Compound	Space group	Theory	Result
orthorhombic calcium peroxide	Pna2₁	PBEsol	unit cell volume 146.5 Å³; number of formula units Z 4; volume per atom 12.20 Å³
monoclinic Fr₂CsK₃Cl₆ (francium cesium potassium chloride)	C2/m	PET-MAD-S 1.6+D3(BJ) (machine-learned potential)	unit cell volume (24 atoms) 884.0 Å³; volume per atom 36.84 Å³
rhombohedral NaLiTa₂O₆ (sodium lithium tantalum oxide)	R32	MACE-MPA-0 (machine-learned potential)	unit cell volume (hexagonal axes) 348.9 Å³; number of atoms in the cell 30
monoclinic indium monoselenide	C2/m	PBE+D3(BJ)	unit cell volume 207.3 Å³; number of atoms in the cell 8; volume per atom 25.91 Å³
orthorhombic Cs₂SnPbI₆ (cesium tin lead iodide)	Pmn2₁	PET-OMat-S (machine-learned potential)	unit cell volume 958.1 Å³; number of formula units Z 2; volume per atom 47.90 Å³
monoclinic Zr-Co-In compound Zr₄Co₂In₅	P2/m	r2SCAN	unit cell volume (11 atoms) 223.3 Å³; volume per atom 20.30 Å³
trigonal Y-Cu-Zn compound Y₃CuZn₂	P3̄m1	LDA	unit cell volume 122.7 Å³; number of formula units Z 1; volume per atom 20.45 Å³
hexagonal Mo₄ZnC₂P	P6̄m2	PBEsol	unit cell volume 101.4 Å³; number of formula units Z 1; volume per atom 12.67 Å³